AcI6K3 in R-3 by r2SCAN+rVV10 -> total magnetic moment 0.00 μB per formula unit
AgLa4Na3Te8 in R3m by r2SCAN+rVV10 -> total magnetic moment 0.00 μB per formula unit
Ca3O6Ru in R-3 by r²SCAN -> total magnetic moment 2.0 μB per formula unit
FeMoO4Cl in P4/nmm by LDA -> total magnetic moment 0.00 μB per formula unit
GaSiTm in P-6m2 by r²SCAN (remark: 4f moments left out) -> total magnetic moment 0.00 μB per formula unit
KNi3P in I4mm by r2SCAN+rVV10 -> total magnetic moment 0.00 μB per formula unit
Ca2GdO6Ta in P2_1 by r²SCAN -> total magnetic moment 0.00 μB per formula unit
Co3Si2TcV2 in Pn-3m by r²SCAN -> total magnetic moment 4.0 μB per formula unit
MnO3V in Cc by r2SCAN+rVV10 -> total magnetic moment 0.00 μB per formula unit
double perovskite AgBr6Cs2In by HSEsol -> total magnetic moment 0.00 μB per formula unit
ErAuSn in P63mc by HSE06 (remark: other calculations of this phase find no net moment) -> total magnetic moment 3.01 μB per formula unit
Lu16Cu15VO48 in P1 by r2SCAN+U (remark: the magnetic order is undecided) -> total magnetic moment 0.00 μB per formula unit
AlAs2K6 in Ibam by r²SCAN (remark: the magnetic order is undecided) -> total magnetic moment 0.54 μB per formula unit
Mn2S2Se2Sn in Cmmm by r²SCAN -> total magnetic moment 0.00 μB per formula unit
MoO6Sc2 in P4_2/mnm by r²SCAN -> total magnetic moment 0.00 μB per formula unit
Br8Ca3Sn in R-3m by r2SCAN+rVV10 -> total magnetic moment 0.00 μB per formula unit
O6Rb4 in R3c by r²SCAN -> total magnetic moment 1.0 μB per formula unit
BaBi2Ca5O6SiSr in Cm by r²SCAN -> total magnetic moment 0.00 μB per formula unit
HfZr3N in Pmn21 by r²SCAN -> total magnetic moment 0.00 μB per formula unit
rock-salt NU by vdW-DF3-opt2 -> total magnetic moment 1.3 μB per formula unit
B2CrMnO6 in P-1 by PBE -> total magnetic moment 0.00 μB per formula unit
Co2La2S5 in P-4m2 by r2SCAN+rVV10 -> total magnetic moment 0.00 μB per formula unit
NaAuF6 in R-3 by HSE06 -> total magnetic moment 0.00 μB per formula unit
η-Mn3N2 in I4/mmm by PBEsol (remark: not the ground state) -> total magnetic moment 6.48 μB per formula unit